Formula	Space group	Functional	Remark	Total magnetic moment per formula unit [μB]
Pd10CdNi	C2/m	AM05	another spin order may be lower	3.04
AuSb4Te7	P-3m1	r²SCAN+rVV10	-	0.00
Fe3GaN	Cmcm	GGA-PBEsol	-	4.4
BaAgO2	Cmcm	r²SCAN	-	0.00
NaCrSe2	R-3m	r²SCAN	the magnetic order is undecided	3.0
Ce2NiZn3	Pmm2	GGA-PBEsol	-	0.49
GaCrSbO6	P4_2nm	r²SCAN+U	the magnetic order is undecided	0.00
HgZnTe2	P-4m2	r²SCAN	-	0.00
NaLa(CO3)2	Pmc2_1	r²SCAN	-	0.00
Li2PbGeS4	I-42m	r²SCAN	-	0.00
LaW2As5	P21	r²SCAN+rVV10	-	0.00
ThIr2Al	R-3m	r²SCAN	-	0.00
Sc4Zr3TiCo8	Pm-3m	GGA-PBEsol	doubtful; another spin order may be lower	1.36
Sc3GaO	Pm-3m	r²SCAN	-	0.00
HoSCl	Pmmn	LDA	another spin order may be lower	4.00
CoNi4	I4/m	LDA	-	3.96
MgAl2Sb2Se4	P-3m1	vdW-DF3-opt2	-	0.00
BiAs3O6	P2_13	HSE	-	0.00
LaIr2Si2N	I4/mmm	r²SCAN	-	0.00
LiSiON	Pca21	r²SCAN+D4	-	0.00
CaNi2	P6/mmm	r²SCAN	-	0.00
ZnAl2TaS6	P-1	r²SCAN+rVV10	-	0.00
K2NaGaAs2	Ibam	HSEsol	-	0.00
Sr3Ta3Ni4	Pbcm	r²SCAN	the magnetic order is undecided	0.33